orthorhombic ZnMoTeO<sub>6</sub> (P2<sub>1</sub>2<sub>1</sub>2) / r2SCAN+rVV10 and r2SCAN / electron–LO-phonon coupling constant α<sub>e</sub>: 3.26 / electron polaron binding energy E<sub>p</sub>: 209 meV / mean longitudinal optical phonon energy: 62 meV
triclinic Sm<sub>3</sub>(BO<sub>3</sub>)S<sub>3</sub> (P-1) / HSE06 / high-frequency dielectric constant ε<sub>∞</sub>: 5.17 / n: 2.27 / optical anisotropy Δn: 0.064 / below-bandgap Fresnel reflectance: 0.151 / electronic contribution to the polarizability: 24.1 Å³ per formula unit
tetragonal Sc<sub>4</sub>AsSe<sub>3</sub> (I4/mmm) / r2SCAN / K<sub>0</sub>: 87 GPa
hexagonal Dy<sub>3</sub>CuGeSe<sub>7</sub> (P6<sub>3</sub>) / r2SCAN / average Bader charge of Dy: 1.90 e / average Bader charge of Cu: 0.27 e / average Bader charge of Ge: 1.03 e / average Bader charge of Se: -1.00 e
Tl2PbSnF6 (P1) / r2SCAN / CBM effective mass: 0.92 m_0
orthorhombic LaCrSb<sub>3</sub> (lanthanum chromium triantimonide) (Pbcm) / r2SCAN+rVV10 / magnitude of the spin contribution to the chromium magnetic moment in the presence of SOC: 3.18 μB
CrPdPt2 (P4/mmm) / r2SCAN / CIELAB lightness L*: 83 / redness (a*): -1 / b* coordinate in CIELAB colour space: 3 / colour coordinate C* (CIELAB): 3
In5Ga3 (Cmmm) / r2SCAN / width of the hyperbolic region: 0.00 eV / mean interband ε″ (800–2500 nm): 79
trigonal ZnMnSe<sub>2</sub> (P3m1) / r2SCAN / mean phonon frequency ⟨ω⟩ for Zn atoms: 139 1/cm / mean phonon frequency ⟨ω⟩ for Mn atoms: 165 1/cm / mean phonon frequency ⟨ω⟩ for Se atoms: 150 1/cm
orthorhombic ordered Sr<sub>0.25</sub>Ca<sub>0.75</sub>O (Cmmm), temperature: 600 / r2SCAN / κ<sub>ph</sub> ∥ c (600 K, BTE, r2SCAN): 4.80 W m⁻¹ K⁻¹
Li3LuP2 (P-3m1) / r2SCAN / ΔH<sub>f</sub>: -1.12 eV/atom
orthorhombic ordered Ba<sub>0.5</sub>Sr<sub>1.5</sub>Si (Pmc2<sub>1</sub>) / r2SCAN / electron–LO-phonon coupling constant α<sub>e</sub>: 0.457 / electron polaron binding energy E<sub>p</sub>: 11 meV / m*<sub>pol</sub> (electron): 0.21 m_0 / hole Fröhlich parameter α<sub>h</sub>: 0.597 / polaron binding energy for holes: 14 meV / polaron-renormalized hole effective mass: 0.30 m_0
orthorhombic NbO<sub>2</sub>I (Pnma) / HSE06 + SOC / thermoelectric power of the undoped crystal at 900 K with density-of-states scattering: -438 μV K⁻¹
orthorhombic Ni<sub>2</sub>Pt<sub>5</sub>Ge (Pbam) / r2SCAN / largest sphere-integrated spin magnetic moment: 1.07 μB / energy by which the best altermagnetic configuration is favored over the best non-altermagnetic one: -45 meV per magnetic atom
monoclinic Sr<sub>4</sub>PbSnS<sub>6</sub> (C2/m) / PBEsol / ΔH<sub>f</sub>: -1.62 eV/atom
orthorhombic La<sub>5</sub>Bi<sub>4</sub>S (Immm) / r2SCAN+rVV10 / elastic stiffness C44: 19.5 GPa / elastic stiffness C55: 61.5 GPa / elastic stiffness C66: 20.6 GPa
tetragonal Co<sub>4</sub>Ni<sub>3</sub>Ga (I4/mmm), +1% isotropic strain within the (001) plane / PBEsol / average DOS within approximately ±0.2 eV of the Fermi level: 1.206 states/eV per atom / spin polarisation near the Fermi level: -66.60 % / largest atomic spin magnetic moment: 1.454 μB / strain energy E<sub>s</sub>: 1.823 meV atom⁻¹ / mean in-plane normal stress in the tension-positive convention: 2.622 GPa
triclinic C<sub>35</sub>H<sub>24</sub>Cu<sub>2</sub>N<sub>2</sub>O<sub>14</sub> (P-1) / HSE06 / calculated min. direct gap: 3.98 eV
Ca<sub>5</sub>Si<sub>3</sub>/Si(110) Schottky contact, with segregated S / r2SCAN with HSE06 band edges (remark: this method failed its lab check) / electron injection barrier: 0.68 eV / hole injection barrier: 0.44 eV
cubic MgHfIr<sub>2</sub> (331) surface (Fm-3m) / r2SCAN / specific surface energy: 2.50 J/m2
Au2CdSnTe4 (I-42m) / PBEsol / lowest optical-branch frequency at the BZ center (negative for an imaginary mode): 18.03 1/cm
Ba2Ag5Ge3 (P-4m2) / r2SCAN / occupation n_5p per Ba atom: 6.0 / centroid of the occupied Ba 5p PDOS (E<sub>F</sub> = 0): -13.87 eV / occupation n_4d per Ag atom: 9.9 / centroid of the occupied Ag 4d PDOS (E<sub>F</sub> = 0): -4.85 eV / occupation n_4s per Ge atom: 1.6 / centroid of the occupied Ge 4s PDOS (E<sub>F</sub> = 0): -8.25 eV
monoclinic Ni<sub>2</sub>Sn<sub>2</sub>Sb (P2<sub>1</sub>/m) / r2SCAN / D(E<sub>F</sub>): 0.40 per eV per atom
orthorhombic AcP<sub>3</sub>N<sub>6</sub> (Ibam) / r2SCAN shifted to the HSE06 gap / refractive index for 589 nm light polarised parallel to the a-axis: 2.02 / RI at 589 nm (along b): 2.19 / refractive index n<sub>c</sub> at 589 nm: 2.09
PrBi3Se6 (P21/m), (100) surface / r2SCAN+rVV10 / specific surface energy: 0.33 J/m2
CaSc2In3 (P4/mmm), La substituting for Ca, 1 in 4 / HSE12s / average DOS within approximately ±0.4 eV of the Fermi level: 0.513 states/eV per atom
orthorhombic Nb<sub>6</sub>Mo<sub>5</sub>Al (Immm) / r2SCAN / D(E<sub>F</sub>): 0.57 per eV per atom
rhombohedral MgCdZn<sub>2</sub>O<sub>4</sub> (R3m), uniaxial strain ε = +1% along [0001] / r2SCAN / average Poisson strain: -0.310 %
triclinic Bi<sub>2</sub>S<sub>6</sub>O<sub>21</sub> (P-1), magnesium dopant on a bismuth site, 2i site at (0.34, 0.41, 0.72) / r2SCAN+rVV10 with HSE06 band edges (remark: further charges may be stable) / zero-phonon line for electron capture in charge state 0: 4.03 eV / relaxation energy for electron capture in charge state 0: 1.54 eV / mean phonon energy ħω for electron capture at q = 0: 78 meV / classical electron capture barrier ΔE<sub>b</sub> (initial charge 0): 1.01 eV / luminescence band maximum for radiative capture of an electron by the defect with charge 0: 2.49 eV / emission FWHM at room temperature for electron capture in charge state 0: 0.86 eV
monoclinic Mn<sub>9</sub>Fe<sub>4</sub>O<sub>24</sub> (Cm) / r2SCAN+U / convex hull distance ΔE<sub>hull</sub>: 99 meV atom⁻¹ / mass density: 4.45 g/cc
orthorhombic BaAu<sub>2</sub>SnS<sub>4</sub> (C222<sub>1</sub>), hole transport / HSE06 + SOC / max. power factor/τ (T = 300 K): 3.0 ×10¹⁰ W/(m K² s) / max. power factor/τ (T = 600 K): 7.8 ×10¹⁰ W/(m K² s) / max. power factor/τ (T = 900 K): 13 ×10¹⁰ W/(m K² s)
Ge3(PO4)F3 (P1) / r2SCAN / static ε<sub>r</sub>: 8.7